We ran r²SCAN on tetragonal MgHgZn2S4 (#121) (remark: without LO-TO splitting) and found that its maximum zone-center phonon frequency (no LO-TO splitting) is 375 cm⁻¹.

When cubic YHfIrZn (#216) is calculated with GGA-PBEsol (remark: without LO-TO splitting), the maximum zone-center phonon frequency (no LO-TO splitting) is 195 cm⁻¹.

When tetragonal Ag8Al (#139) ((110)-plane biaxial strain: -1.5%) is calculated with SevenNet-l3i5 (machine-learned potential) (remark: without LO-TO splitting), the maximum zone-center phonon frequency (no LO-TO splitting) is 174 cm⁻¹.

When Hg2Zn3S2Te3 (R3m) is calculated with GGA-PBEsol (remark: without LO-TO splitting), the maximum zone-center phonon frequency (no LO-TO splitting) is 313 cm⁻¹.

We ran PET-MAD-S 1.6 (machine-learned potential) on trigonal CsRb2I3 (#164) (remark: without LO-TO splitting) and found that its maximum zone-center phonon frequency (no LO-TO splitting) is 88 cm⁻¹.

We ran PET-OMat-S (machine-learned potential) on PbHgZnSe3 (P3m1) (remark: without LO-TO splitting) and found that its maximum zone-center phonon frequency (no LO-TO splitting) is 182 cm⁻¹.

We ran r²SCAN+rVV10 on rhombohedral Mo2TiTe6 (#148) (remark: without LO-TO splitting) and found that its maximum zone-center phonon frequency (no LO-TO splitting) is 303 cm⁻¹.

We ran HSE06 on rhombohedral LaCo4Al3 (#166) (remark: without LO-TO splitting) and found that its maximum zone-center phonon frequency (no LO-TO splitting) is 400 cm⁻¹.

We ran r²SCAN on orthorhombic CaAl4O7 (calcium dialuminate) (#31) (remark: without LO-TO splitting) and found that its maximum zone-center phonon frequency (no LO-TO splitting) is 969 cm⁻¹.

We ran r²SCAN on monoclinic Mg2CdZnO4 (#8) (biaxially strained by +1% in the (001) plane, cell otherwise fixed) (remark: without LO-TO splitting) and found that its maximum zone-center phonon frequency (no LO-TO splitting) is 554 cm⁻¹.

When orthorhombic Ta2Pd (#69) is calculated with PET-MAD-S 1.6 (machine-learned potential) (remark: without LO-TO splitting), the maximum zone-center phonon frequency (no LO-TO splitting) is 180 cm⁻¹.

We ran LDA on cubic NiIn2 (#225) (remark: without LO-TO splitting) and found that its maximum zone-center phonon frequency (no LO-TO splitting) is 191 cm⁻¹.

When tetragonal Ag2Cu2TiTe4 (#121) is calculated with PET-MAD-S 1.6 (machine-learned potential) (remark: without LO-TO splitting), the maximum zone-center phonon frequency (no LO-TO splitting) is 267 cm⁻¹.

We ran GGA-PBEsol on tetragonal YTaAs (#139) ((001)-plane biaxial strain: +2.25%) (remark: without LO-TO splitting) and found that its maximum zone-center phonon frequency (no LO-TO splitting) is 208 cm⁻¹.

We ran HSE06 on tetragonal MgMnP (#129) (remark: doubtful; without LO-TO splitting) and found that its maximum zone-center phonon frequency (no LO-TO splitting) is 335 cm⁻¹.

When monoclinic SnSi3Ge6 (#8) (pressure: 2 GPa) is calculated with GFN1-xTB (tight binding) (remark: without LO-TO splitting), the maximum zone-center phonon frequency (no LO-TO splitting) is 365 cm⁻¹.

When rhombohedral In5As4Sb (#160) is calculated with GGA-PBEsol (remark: without LO-TO splitting), the maximum zone-center phonon frequency (no LO-TO splitting) is 216 cm⁻¹.

We ran r²SCAN on monoclinic ZnGeAsP (#9) (remark: without LO-TO splitting) and found that its maximum zone-center phonon frequency (no LO-TO splitting) is 375 cm⁻¹.

When Sc2SnO5 (Cmc21) is calculated with MACE-MPA-0 (machine-learned potential) (remark: without LO-TO splitting), the maximum zone-center phonon frequency (no LO-TO splitting) is 648 cm⁻¹.

We ran PET-OMAD-S (machine-learned potential) on MgSnPbTe3 (Imm2) (remark: without LO-TO splitting) and found that its maximum zone-center phonon frequency (no LO-TO splitting) is 184 cm⁻¹.

When ZrTiF6 (R-3m) is calculated with r²SCAN+U (remark: without LO-TO splitting), the maximum zone-center phonon frequency (no LO-TO splitting) is 593 cm⁻¹.

We ran r²SCAN on rhombohedral SrLaON (#160) (remark: without LO-TO splitting) and found that its maximum zone-center phonon frequency (no LO-TO splitting) is 470 cm⁻¹.

We ran GGA-PBEsol on SnSiGe2 (P-4m2) (remark: without LO-TO splitting) and found that its maximum zone-center phonon frequency (no LO-TO splitting) is 363 cm⁻¹.

We ran r²SCAN+D3(BJ)-ATM on CsAuCl6 (R-3) (remark: without LO-TO splitting) and found that its maximum zone-center phonon frequency (no LO-TO splitting) is 329 cm⁻¹.

We ran r²SCAN on HfRuIrGa (F-43m) (remark: without LO-TO splitting) and found that its maximum zone-center phonon frequency (no LO-TO splitting) is 209 cm⁻¹.

When orthorhombic Tl2Au2Se3S (#38) (uniaxially strained by +1.2% along [010]) is calculated with r²SCAN (remark: without LO-TO splitting), the maximum zone-center phonon frequency (no LO-TO splitting) is 306 cm⁻¹.

We ran HSE06 on triclinic BaAu2SiTe3Se (#1) (uniaxially strained by -0.8% along [100]) (remark: without LO-TO splitting) and found that its maximum zone-center phonon frequency (no LO-TO splitting) is 399 cm⁻¹.

We ran r²SCAN+rVV10 on Sr4AsNTe (Cmcm) (remark: has imaginary modes; without LO-TO splitting) and found that its maximum zone-center phonon frequency (no LO-TO splitting) is 463 cm⁻¹.

When tetragonal MgZnTe2 (#115) ((001)-plane biaxial strain: -0.75%) is calculated with r²SCAN+D4 (remark: without LO-TO splitting), the maximum zone-center phonon frequency (no LO-TO splitting) is 309 cm⁻¹.

We ran GGA-PBEsol on SrCr2C2 (I4/mmm) (remark: without LO-TO splitting) and found that its maximum zone-center phonon frequency (no LO-TO splitting) is 618 cm⁻¹.

When Zn(OH)2·H2O (P1) is calculated with r²SCAN (remark: without LO-TO splitting), the maximum zone-center phonon frequency (no LO-TO splitting) is 3745 cm⁻¹.

When Mg4SiS6 (Cc) is calculated with r²SCAN (remark: without LO-TO splitting), the maximum zone-center phonon frequency (no LO-TO splitting) is 575 cm⁻¹.